DFT results

| Compound | Symmetry | System | Theory | Remark | Result |
|---|---|---|---|---|---|
| Sn4Co2Fe | No. 12 | - | r²SCANh | - | computed band gap 0.00 eV |
| Zn6AuAg | No. 187 | - | DFT (r2SCAN) | - | width of hyperbolic range 0.00 eV; mean interband ε2 from 800 to 2500 nm 15 |
| La4N2S3 | No. 58 | - | HSE06 + spin-orbit coupling | - | undoped conductivity over relaxation time (900 K) 3.9e-05 ×10¹⁸ per Ω m s |
| ZrRhSr2O6 | No. 2 | - | DFT (r2SCAN) | - | mean Bader basin volume (Sr) 16.1 Å³; mean Bader basin volume (Rh) 10.5 Å³; mean Bader basin volume (Zr) 9.7 Å³; mean Bader basin volume (O) 12.8 Å³ |
| ordered LaCuZn2Si0.5Ge0.5 | No. 25 | superlattice, 1/1 stacking | DFT (PBEsol) | - | density of states within about 0.4 eV of the Fermi level 0.380 states/eV per atom |
| ordered Ga0.875Al0.125Sb | No. 216 | at 600 kelvin | r²SCAN+rVV10 | - | median free path (heat carriers) 280 nm; median speed (heat carriers) 2.3 km/s; median lifetime (heat carriers) 160 ps |
| Ni4LuY3Sb4 | No. 215 | - | r²SCAN+rVV10 | - | hole mass (harmonic mean over directions) 0.226 m_e; energy of mixing from YNiSb and LuNiSb in the F-43m structure 2.541 meV/atom |
| Fe0.5Bi1.5S3 | No. 1 | random mixed crystal | r²SCAN+rVV10 | The cell didn't keep the structure that is given, since its atoms moved up to 1.1 Å from their sites, so its values are those of a distorted form | mean sizes of spin moments in atomic spheres (Fe) 3.53 μB |
| IrIn2BiO8 | No. 65 | - | hybrid DFT (HSE06) | - | computed band gap 1.92 eV |
| Y2Ru2O7 | Fd-3m | -3% biaxial strain in the (001) plane, other dimensions held | PBEsol+DMFT | - | largest lasting moment of a d shell in the paramagnet 1.593 μB; largest instantaneous moment of a d shell 2.031 μB; mass enhancement of the quasiparticles 4.288 |
| FeNd3O6 | No. 36 | - | r²SCAN+U | - | mean electron mass 6.50 electron masses |
| Ti3Sc5N8 | No. 166 | neutral Ti antisite on the Sc site (Ti_{Sc}) (site 3 of 3), 32-atom supercell | hybrid DFT (HSE06) | - | density of states within about 0.4 eV of the Fermi level 0.219 states/eV per atom |
| X1-La2SiO5(010)/cubic TaC(100) junction | - | - | r²SCAN+rVV10 | an idealized interface; this method failed its lab check | inverse interface capacitance with relaxed ions 0.3 m²/F; added equivalent oxide thickness with relaxed ions 0.1 Å |
| CuAu-ordered copper indium sulfide | - | +1% strain along the [110] axis, no transverse cell relaxation | rMS-RPBEl | - | energy relative to the unstrained cell 0.189 meV/atom; uniaxial stress, positive in tension 0.922 GPa |
| (110) Ni7Zr2 surface | No. 12 | Ni termination above Zr, Ni and Zr | DFT (r2SCAN) | - | work function 4.28 eV |
| Y6SbAs3Se2 | No. 5 | - | DFT (PBEsol) | - | bulk modulus 80 GPa |